DFT results

orthorhombic RuCuZnGa (Pmmm) by r²SCAN → elastic constant (C44) 29.3 GPa, elastic constant (C55) 110 GPa, elastic constant (C66) 124 GPa
tetragonal BaSr<sub>2</sub>Y (P4/mmm) by r²SCAN → volume 50 Å³ per atom
beta-HBO<sub>2</sub>, hole transport by r2SCAN with spin–orbit coupling (remark: The holes are so heavy that they may hop rather than move in bands, which the calculation assumes) → Seebeck coefficient at 300 K (doping 1e+18 per cm³) 776 μV/K, Seebeck coefficient at 300 K (doping 1e+19 per cm³) 578 μV/K, Seebeck coefficient at 300 K (doping 1e+20 per cm³) 379 μV/K, Seebeck coefficient at 300 K (doping 1e+21 per cm³) 181 μV/K
tetragonal WCr<sub>3</sub> (P4/mmm) by r²SCAN → mean interband ε2 from 800 to 2500 nm 18
KSbP2S6 (P21) by r2SCAN shifted to the HSE06 gap → onset of direct absorption at 1 per μm 3.31 eV, calculated onset above band gap 0.15 eV, onset of direct absorption at 10 per μm 3.58 eV, direct absorption at 589 nm 0.00 per μm, efficiency of an ideal solar cell 0.5 μm thick by direct absorption 2.1 %
rhombohedral LaBiO<sub>3</sub> (R-3) by r²SCAN → energy of formation -2.5 eV per atom
triclinic ordered In<sub>0.5</sub>Ga<sub>1.5</sub>O<sub>3</sub> (P-1), Mg<sub>In</sub> defect by DD-RSH-CAM (remark: further charges may be stable) → transition level above valence band (0/-1) 2.09 eV, transition level below conduction band (0/-1) 3.13 eV
monoclinic MoCoPt<sub>6</sub> (C2/m) by r²SCAN → bulk modulus 261 GPa
hexagonal CdSe (P6<sub>3</sub>/mmc) by r²SCAN → energy of formation -0.6 eV per atom [expt.: CdSe (P63mc): formation enthalpy = -144.8 kJ/mol]
trigonal Mg<sub>2</sub>In<sub>2</sub>Se<sub>5</sub> (P-3m1) by r2SCAN+rVV10 → highest phonon frequency 303 cm-1, mean phonon frequency 150 cm-1, Debye temperature of the mean phonon frequency 288 K, widest phonon gap 22 cm-1, zero point energy 27.9 meV/atom, isochoric specific heat at 298 K 0.316 J/(g K)
monoclinic BaSrHfS<sub>4</sub> (P2<sub>1</sub>/m) by MS1 → hole mass (harmonic mean over directions) 1.490 m_e
Fe2Pt2PdNi2 (C2/m), (100) surface, 8.1 Å film by PBEsol → net moment 1.2 μB per atom
tetragonal Zr<sub>3</sub>Ni<sub>4</sub>Bi<sub>4</sub> (I-42m) by r²SCAN → electronic permittivity 20.4, ionic permittivity 4.18, refractive index 4.51, birefringence 0.063, reflectance below the gap 0.406, electronic polarisability 48.7 Å³ per formula unit
Rh7Ga (Fm-3m), +0.8% uniaxial strain along [001] by r²SCAN → calculated band gap 0.0 eV
NbRh<sub>3</sub> on top of Si (001) by r²SCAN → interface energy -0.70 J/m²
MoS2, Cu migration by the interstitial mechanism, bulk 2H, charge +1 by HSE06 (remark: this method missed its lab check) → migration barrier (within the (0 0 1) plane) 0.38 eV
monoclinic Rb<sub>3</sub>La<sub>2</sub>NpSe<sub>6</sub> (C2/m) by r2SCAN+rVV10 → field gradient Vzz (La) 4.65 ×10²¹ V/m², field gradient's asymmetry (La) 0.01, quadrupole coupling size (La) 23.2 MHz, highest NQR line (La) 4.96 MHz
hexagonal LaCo<sub>4</sub>B (P6/mmm), (11-22) slab by r²SCAN → surface energy 1.7 J/m²
hexagonal AcHTe (P-6m2) by r2SCAN+rVV10 → energy above hull 0.0 meV/atom, cohesive energy 4.40 eV/atom, density 7.76 g/cm³, formation energy with spin-orbit coupling -1.501 eV/atom
orthorhombic BaTeO<sub>3</sub> (Pnma) by r²SCAN → electrons per atom (filled shells, Ba 5p) 5.9, band centre from the valence band top (filled shells, Ba 5p) -10.93 eV, electrons per atom (filled shells, Te 5s) 1.3, band centre from the valence band top (filled shells, Te 5s) -7.96 eV, electrons per atom (filled shells, Te 5p) 2.0, band centre from the valence band top (filled shells, Te 5p) -3.98 eV
orthorhombic NaLiBeF<sub>4</sub> (Pnma) by r²SCAN → rms displacement at 298 K (Na, a) 0.110 Å, rms displacement at 298 K (Na, b) 0.109 Å, rms displacement at 298 K (Na, c) 0.123 Å, rms displacement at 298 K (Li, a) 0.141 Å, rms displacement at 298 K (Li, b) 0.143 Å, rms displacement at 298 K (Li, c) 0.146 Å
hexagonal Sc<sub>4</sub>SbS<sub>3</sub> (P6<sub>3</sub>/mmc), (10-12) slab by r2SCAN+rVV10 → surface energy 1.1 J/m²
hexagonal MnNiGe by r²SCAN → energy of formation -0.3 eV per atom
SrMgGaSn2 (I-4m2) by r²SCAN → reflectance (450 nm) 55 %, reflectance (550 nm) 54 %, reflectance (633 nm) 54 %, reflectance (650 nm) 53 %
orthorhombic Cr<sub>2</sub>C (Pnnm) by r²SCAN → interband ε2 (3 eV) 19, interband ε2 (5 eV) 10
tetragonal HfPdGa<sub>2</sub> (P4/mmm) by r²SCAN → width of hyperbolic range 0.00 eV, mean interband ε2 from 800 to 2500 nm 29
orthorhombic Cs<sub>4</sub>Ni<sub>3</sub>F<sub>10</sub> (Cmce) by r2SCAN+U → distance to the next valence band of its spin 0.01 eV
monoclinic BaAg<sub>2</sub>SnS<sub>2</sub>Se<sub>2</sub> (C2), ε<sub>biax</sub> = +2% in the (001) plane by PBEsol → energy relative to the unstrained cell 3.070 meV/atom, mean in-plane stress, positive in tension 0.942 GPa
beta-Hf<sub>2</sub>O(PO<sub>4</sub>)<sub>2</sub> by HSE06 → calculated band gap 6.7 eV
ScInF6 (R-3) by r²SCAN → bulk over shear modulus 0.56, longitudinal sound speed 3.40 km/s, transverse sound speed 2.47 km/s, mean sound speed 2.67 km/s, Debye temperature 320 K, minimum lattice thermal conductivity 0.75 W/(m K)
monoclinic TlFe<sub>2</sub>Br<sub>8</sub> (C2/m) by r2SCAN+U+rVV10 → electron mass (at 2° from [10−1]) 3.5 m_e, electron mass (at 26° from the normal to the ab plane) 7.2 m_e, electron mass (along b) 10 m_e
wurtzite InAs (P63mc), (11-20) surface, ending in InAs over InAs, from the bulk band edges by HSE06 → surface electron affinity 4.6 eV [expt.: InAs (zincblende, F-43m): surface electron affinity = 4.9 eV (298 K)]